Simulation summary

r2SCAN meta-GGA run on BaCuInS3 (space group Cmcm) finished: average volume per atom = 22.2 A^3/atom